We ran r2SCAN with HSE06 band edges on substitutional La on the Ca site (La$_{\mathrm{Ca}}$) in CaMg$_{2}$As$_{2}$ (P$\bar{3}$m1) (growth conditions most conducive to defect formation) and found that its midgap formation energy is -0.34 eV.